| formula | symmetry | functional | result |
|---|---|---|---|
| P5N5Cl10 | P1 | r2SCAN+D4 | unit cell volume (Z = 1) 458.6 Å³ |
| rhombohedral VLiCl3 | R-3 | r2SCAN+U+rVV10 | conventional cell volume (hexagonal axes) 584.7 Å³; number of atoms in the cell 30 |
| monoclinic Ni2MoIrSi4 | Pm | PET-OMat-S (machine-learned potential) | unit-cell volume (Z = 1) 107.4 Å³ |
| tetragonal AuLiI2 | I-42m | r2SCAN+rVV10 | volume of the conventional unit cell (Z = 4) 526.9 Å³ |